{"compound": "Sc2GeS", "space_group": "I-42d, No. 122", "method": "PET-MAD-S 1.6 (machine-learned potential)", "elastic constant C11 [GPa]": 60.88, "elastic constant C12 [GPa]": 61.18, "elastic constant C13 [GPa]": 59.78, "elastic constant C33 [GPa]": 64.64, "elastic constant C44 [GPa]": -11.31}
{"compound": "FeGe(OH)6", "space_group": "P1", "method": "HSEsol", "remark": "in the model cell's axes, which needn't be the real crystal's", "elastic constant C11 [GPa]": 181, "elastic constant C12 [GPa]": 43.4, "elastic constant C13 [GPa]": 46.0, "elastic constant C33 [GPa]": 198, "elastic constant C44 [GPa]": 43.8, "elastic constant C66 [GPa]": 48.9}
{"compound": "tetraboron carbide", "space_group": "Cm, No. 8", "method": "rVV10", "remark": "in the model cell's axes, which needn't be the real crystal's", "elastic constant C11 [GPa]": 502, "elastic constant C12 [GPa]": 92.2, "elastic constant C13 [GPa]": 90.6, "elastic constant C33 [GPa]": 548, "elastic constant C44 [GPa]": 208, "elastic constant C66 [GPa]": 187}
{"compound": "InFe2Ge", "space_group": "Fm-3m, No. 225", "method": "SevenNet-0 (machine-learned potential)", "remark": "not the ground state", "elastic constant C11 [GPa]": 129.5, "elastic constant C12 [GPa]": 103.4, "elastic constant C44 [GPa]": -61.56}
{"compound": "Al8Ru", "space_group": "I4/mmm, No. 139", "method": "PET-OMat-S (machine-learned potential)", "remark": "doubtful: the cell is unstable against strain in DFT", "elastic constant C11 [GPa]": 103.5, "elastic constant C12 [GPa]": 122.6, "elastic constant C13 [GPa]": 83.80, "elastic constant C33 [GPa]": 150.3, "elastic constant C44 [GPa]": -1.68}
{"compound": "Cd2TlFe3", "space_group": "P4/mmm, No. 123", "method": "DFT-PBEsol", "elastic constant C11 [GPa]": 183.8, "elastic constant C12 [GPa]": 45.94, "elastic constant C13 [GPa]": 96.49, "elastic constant C33 [GPa]": 127.1, "elastic constant C44 [GPa]": 58.22, "Poisson's ratio (Hill average)": 0.344}
{"compound": "rock-salt indium monoarsenide", "method": "DFT (LDA)", "remark": "doubtful", "elastic constant C11 [GPa]": 162.1}
{"compound": "Rh2AuGe", "space_group": "Fm-3m", "method": "vdW-DF3-opt2", "remark": "doubtful: the cell is unstable against strain in DFT", "elastic constant C11 [GPa]": 236.7, "elastic constant C12 [GPa]": 179.7, "elastic constant C44 [GPa]": -33.36}